Calculated properties

tetragonal NiPtFe (space group I4mm, No. 107), under biaxial strain of +2.4% in the (110) plane, other dimensions fixed by MS1 -> net magnetic moment μ 1.37 Bohr magnetons per atom
C15 Ir2Nd by PBEsol (remark: 4f moments left out) -> net magnetic moment μ 0.00 Bohr magnetons per atom; vs experiment: saturation moment per atom = 0.49 μB (cubic Laves)
tetragonal Pd15Fe4Cr (space group P4/mmm, No. 123) by r2SCAN -> net magnetic moment μ 0.72 Bohr magnetons per atom
monoclinic BeNa2K2P2 (space group C2/m, No. 12) by r2SCAN -> net magnetic moment μ 0.00 Bohr magnetons per atom
monoclinic Al4LaC3N (space group C2/m, No. 12) by r2SCAN -> net magnetic moment μ 0.00 Bohr magnetons per atom
monoclinic Ga2CoLa2 (space group C2/m, No. 12) by r2SCAN -> net magnetic moment μ 0.00 Bohr magnetons per atom
tetragonal CuBa10B5N12 (space group I-42m, No. 121) by r2SCAN -> net magnetic moment μ 0.00 Bohr magnetons per atom
trigonal Tl4O4C (space group P-3m1, No. 164) by r2SCAN -> net magnetic moment μ 0.00 Bohr magnetons per atom
orthorhombic Rh3Ni3Mn2 (space group Pmmm, No. 47) by r2SCAN -> net magnetic moment μ 0.00 Bohr magnetons per atom
OsS2Br12 (space group C2/m), on the lattice of OsSe2Br12 by HSE06 -> net magnetic moment μ 0.13 Bohr magnetons per atom
Al2CO5 (space group P2) by r2SCAN+rVV10 -> net magnetic moment μ 0.00 Bohr magnetons per atom
monoclinic VBaAs2O8 (space group C2/m, No. 12) by r2SCAN-L -> net magnetic moment μ 0.08 Bohr magnetons per atom
tetragonal La5Si3 (space group I4/mcm, No. 140) by r2SCANh -> net magnetic moment μ 0.03 Bohr magnetons per atom
Zr3TaSi2 (space group Fmm2) by r2SCAN -> net magnetic moment μ 0.00 Bohr magnetons per atom
tetragonal W5Si3 by PBEsol -> net magnetic moment μ 0.00 Bohr magnetons per atom
tetragonal GaCuDy2 (space group P4/mmm, No. 123), -2.25% strain along the [001] axis, no transverse cell relaxation by HISS (remark: not the ground state) -> net magnetic moment μ 2.59 Bohr magnetons per atom